r2SCAN predicts that Pd5Te (P-62m) has a volume of the conventional unit cell of 95.64 Å³ and a number of formula units Z of 1.